Calculated properties

compound & symmetry & system & functional & remark & result \\
\hline
BaGe$_{2}$P$_{2}$ & P4$_{2}$mc, #105 & - & r²SCAN & - & mean energy of the filled phosphorus 3p states measured from the valence band edge -2.40 eV \\
Rh$_{6}$Tb$_{2}$Si & Fm-3m, #225 & - & r2SCAN, with independent particles & - & imaginary part of the film's refractive index at 365 nm 2.54; real part of the film's complex refractive index at 365 nm 2.42 \\
Rh$_{3}$WTi$_{4}$ & P4/mmm, #123 & - & r²SCAN & - & DOS(E$_{F}$) (with SOC) 0.82 per eV per atom; atomization energy per atom with SOC 5.88 eV atom⁻¹ \\
CuBaLiF$_{6}$ & P312, #149 & - & HSE & - & computed min. direct gap 4.20 eV \\
SrNiP$_{2}$O$_{8}$ & C2/m, #12 & - & r2SCAN+U & - & effective mass of electrons 2.50 m₀ \\
a-B$_{26}$Co$_{67}$Zr$_{7}$ & - & - & r²SCAN & a learned potential made the glass & mass density (ρ) 8.001 g cm⁻³; formation energy E$_{f}$ -0.087 eV atom⁻¹ \\
W2MnB2 & P4/mbm & - & r²SCAN & - & logarithmic volume derivative of the magnetic moment 1.72; K 311 GPa \\
SnCdAg$_{2}$Se$_{4}$ & I-42m, #121 & - & HSE06 + spin-orbit coupling & - & intrinsic thermopower at 600 K with a scattering rate proportional to the density of states -549 μV K⁻¹; intrinsic thermopower at 900 K with a scattering rate proportional to the density of states -358 μV K⁻¹ \\
SrLa4ON4 & I4/m & - & r²SCAN & - & C16 -3.8 GPa \\
Ag$_{2}$LiNaCl$_{4}$ & Pmn2$_{1}$, #31 & - & r2SCAN+rVV10 & - & electron density-of-states effective mass 0.32 m₀; CB effective density of states at room temperature 4.6e+18 per cm³; ΔE to next CB 0.93 eV; effective mass (holes) 0.80 m₀; density-of-states mass m$_{d}$* for holes 1.9 m₀; valence-band effective DOS at room temperature 6.6e+19 per cm³ \\
GaFe$_{3}$ & Pm-3n, #223 & - & r2SCAN + spin-orbit coupling & - & Fe orbital moment for magnetization along the a axis 0.048 Bohr magnetons \\
V$_{4}$Ti$_{2}$As$_{3}$N$_{3}$ & C2/c, #15 & - & r²SCAN & - & D(E$_{F}$) 0.42 per eV per atom \\
ZrAu$_{2}$Rb$_{2}$Se$_{4}$ & C222, #21 & - & r2SCAN+rVV10 & - & Rb 4p electron count per atom (filled states) 6.0; mean energy of the filled rubidium 4p states measured from the valence band edge -11.19 eV; Au 5d electron count per atom (filled states) 9.6; mean energy of the filled gold 5d states measured from the valence band edge -3.54 eV; Zr 4d electron count per atom (filled states) 3.0; Se 4p electron count per atom (filled states) 4.7 \\
Cu$_{2}$U$_{3}$O$_{8}$(CO$_{3}$)$_{2}$(OH)$_{2}$·4H$_{2}$O & P-1, #2 & - & r2SCAN+rVV10 shifted to the HSE06 gap & - & refractive index n at 42° from [100] (λ = 589 nm) 1.79; n(589 nm) at 12° from c 1.80; refractive index at 589 nm for light polarized at 44° to b 1.87 \\
a-Ta$_{2}$O$_{5}$/Ga$_{2}$AsSb interface & - & - & r2SCAN with hybrid band edges & a learned potential made the glass; this method failed its lab check & conduction band offset E$_{c}$(Ta$_{2}$O$_{5}$) − E$_{c}$(Ga$_{2}$AsSb) 1.516 eV; valence band offset E$_{v}$(Ga$_{2}$AsSb) − E$_{v}$(Ta$_{2}$O$_{5}$) 3.758 eV \\
MgYSi & Pnma, #62 & - & r²SCAN & - & Y 4d electron count per atom (filled states) 2.3; occupied Y 4d band center relative to the Fermi level -2.04 eV; Si 3p electron count per atom (filled states) 3.7; occupied Si 3p band center relative to the Fermi level -2.56 eV \\
Pd$_{2}$HfCd & Fm-3m, #225 & - & HSE & - & electronic density of states near the Fermi level (within about 0.2 eV) 0.457 states/eV per atom; mean carrier speed at the Fermi energy 7.025 10⁵ m/s; shear modulus (VRH average) 41.50 GPa; VRH Young's modulus 113.8 GPa; stiffness matrix element C11 174.6 GPa; stiffness matrix element C12 133.9 GPa \\
Mg2Al2Te2Se3 & P-3m1 & - & r²SCAN & - & incompressibility 25 GPa \\
GaV$_{4}$C$_{2}$Sb & P-6m2, #187 & - & r²SCAN & - & electric field gradient V$_{zz}$ at Sb -25.0 ×10²¹ V/m²; quadrupole asymmetry parameter for antimony 0.00; size of the Sb NMR quadrupolar coupling C$_{Q}$ 328 MHz; highest Sb NQR frequency 98.4 MHz \\
BaAuScTe3 & P21/m & (10-1) surface, ending in Ba over Te & r2SCAN+rVV10 & - & surface energy σ 0.59 J m-2 \\
AgZr$_{2}$Sc$_{2}$ & I4/mmm, #139 & - & GGA-PBEsol & - & frequency of the lowest Γ-point optical mode (negative values denote imaginary frequencies) 79.92 cm^-1 \\
LaZn2 & P-62m & - & r²SCAN & - & intraband plasma frequency 2.90 eV; v$_{F}$,rms 3.40 ×10⁵ m/s; product of electrical resistivity ρ and carrier mean free path λ 21.2 ×10⁻¹⁶ Ω m²; ħω_p,min 2.48 eV; maximum plasma frequency 3.59 eV; resistivity–mean free path product along the best axis 14.2 ×10⁻¹⁶ Ω m² \\
Zn$_{4}$AgSc & P6/mmm, #191 & - & r²SCAN & - & luminous transmittance T$_{lum}$ for a 10 nm thin film 34 %; hyperbolic bandwidth 0.00 eV; average interband dielectric loss factor ε″ over the 800–2500 nm band 51 \\
Hf2ZnC & P63/mmc & - & PET-OMat-S (machine-learned potential) & - & frequency of the lowest Γ-point optical mode (negative values denote imaginary frequencies) 35.01 cm^-1 \\